{"compound": "NiCu6Ge", "space_group": "P-6m2", "method": "MS1", "formation enthalpy [eV per atom]": -0.01}
{"compound": "Ni4InSb", "space_group": "Cmcm", "method": "r2SCAN meta-GGA", "DOS at EF with SOC [per eV per atom]": 0.54}
{"compound": "LaCo2AsN(100) surface", "space_group": "Cmcm", "system": "7.5 Å thick film", "method": "GGA-PBEsol", "E_surf [J m-2]": 1.58}
{"compound": "LiYCl4", "space_group": "I4_1/a", "method": "r2SCAN meta-GGA", "energy separation ΔE to the next valence band [eV]": 0.00}
{"compound": "B4 ZnO", "system": "N_O-N_O pair", "method": "HSE06 hybrid DFT", "metastable E(2+/+) - E_VBM [eV]": 1.82, "metastable E_CBM - E(2+/+) [eV]": 0.71, "metastable E(+/0) - E_VBM [eV]": 2.43, "metastable E_CBM - E(+/0) [eV]": 0.10, "metastable E(0/-) - E_VBM [eV]": 1.16, "metastable E_CBM - E(0/-) [eV]": 1.37}
{"compound": "Ni4Zn", "space_group": "I4/m", "method": "r2SCAN meta-GGA", "mean atomic volume [Å³ per atom]": 10.9}
{"compound": "SrLa2Se2F4", "space_group": "I4/mmm", "method": "PBEsol+D3", "formation enthalpy [eV per atom]": -3.49}
{"compound": "LaCoAl4", "space_group": "Cmcm", "method": "r2SCAN meta-GGA", "electric field gradient (EFG) Vzz at lanthanum nuclei [×10²¹ V/m²]": 9.37, "η of the EFG at La": 0.69, "La quadrupolar coupling constant CQ (absolute value) [MHz]": 46.7, "highest nuclear quadrupole resonance frequency of lanthanum [MHz]": 9.50, "electric field gradient (EFG) Vzz at cobalt nuclei [×10²¹ V/m²]": 1.34, "η of the EFG at Co": 0.20}
{"compound": "AuCu3-type UIn3", "method": "r2SCAN meta-GGA", "calculated density [g/cc]": 9.74, "formation energy with respect to competing phases [meV per atom]": -126, "cohesion energy [eV per atom]": 3.47, "DOS at EF [per eV per atom]": 0.46}
{"compound": "LaPt2Zn2", "space_group": "P4/mmm", "method": "MACE-MPA-0 (machine-learned potential)", "formation enthalpy [eV per atom]": -0.83}
{"compound": "Co3Ni12Pt", "space_group": "P4/mmm", "method": "r2SCAN meta-GGA", "slope of ln(magnetic moment) vs. ln(volume)": 0.52, "B [GPa]": 216}
{"compound": "La3Rh2In3", "space_group": "C2/m", "method": "r2SCAN meta-GGA", "elastic stiffness C44 [GPa]": 33.3, "elastic stiffness C55 [GPa]": 17.4, "elastic stiffness C66 [GPa]": 42.2, "elastic stiffness C15 [GPa]": 3.3, "elastic stiffness C25 [GPa]": -2.6, "elastic stiffness C35 [GPa]": -6.1}
{"compound": "Tl2SiSe2S", "space_group": "C2/m", "method": "HSE06 hybrid DFT", "calculated Eg^dir [eV]": 2.21, "calculated energy gap including spin-orbit interaction [eV]": 2.02, "calculated spin-orbit-corrected direct band-gap energy [eV]": 2.04}
{"compound": "O1-CoO2", "method": "r2SCAN+U", "formation enthalpy [eV per atom]": -0.83}
{"compound": "VO(SeO3)", "space_group": "P2_1/c", "system": "point defect Vac_O^{0}, lattice site 4e, (x, y, z) = (0.44, 0.51, 0.81), at the O-rich chemical potential", "method": "r2SCAN+U", "Δμ_tot [μ_B]": 2}
{"compound": "CuAl3", "space_group": "Pm-3m", "method": "GGA-PBEsol", "N(E) within ~0.2 eV of EF [states/eV per atom]": 0.359, "avg. Fermi velocity vF [10⁵ m/s]": 12.04, "Drude ħω_p (rms average over x, y and z) [eV]": 10.57, "⟨ρλ⟩ (orientational average) [10⁻¹⁶ Ω m²]": 5.991}
{"compound": "ordered Hf0.75Ti0.25C", "space_group": "Cmmm", "method": "r2SCAN meta-GGA", "incompressibility [GPa]": 246}
{"compound": "K2Mn3F8", "space_group": "C2/m", "method": "r2SCAN+U", "hole effective density of states (Nv) at 300 K [cm⁻³]": 4e+20, "ΔE to next VB (same spin) [eV]": 0.21}
{"compound": "SrNiIrCu", "space_group": "R3m", "method": "r2SCAN meta-GGA", "electric field gradient (EFG) Vzz at strontium nuclei [×10²¹ V/m²]": -9.33, "η of the EFG at Sr": 0.00, "Sr quadrupolar coupling constant CQ (absolute value) [MHz]": 68.8, "highest nuclear quadrupole resonance frequency of strontium [MHz]": 11.5, "electric field gradient (EFG) Vzz at nickel nuclei [×10²¹ V/m²]": -8.34, "η of the EFG at Ni": 0.00}
{"compound": "RuMo2Te4", "space_group": "P-1", "method": "r2SCAN+rVV10", "energy separation ΔE to the next valence band [eV]": 0.05}
{"compound": "P63/mmc Zr(0001) on P21/c As2S3(010)", "method": "r2SCAN+rVV10 with HSE06 band edges", "remark": "this method failed a lab check: a barrier's change between two metals on one substrate", "φBn [eV]": 1.42, "φBp [eV]": 1.29}
{"compound": "ordered W0.5Mo0.5Se2", "space_group": "P-6m2", "method": "r2SCAN+rVV10", "specific heat (300 K) [J/(g K)]": 0.232}
{"compound": "V4O3F9", "space_group": "P1", "method": "r2SCAN+U", "convex hull distance ΔE_hull [meV per atom]": 3, "calculated density [g/cc]": 3.50}
{"compound": "bilayer with GeH on top of MoSi2N4", "method": "HSE06 with r2SCAN's spin-orbit shift", "calculated energy gap of MoSi2N4 [eV]": 2.396, "calculated energy gap of GeH [eV]": 1.952}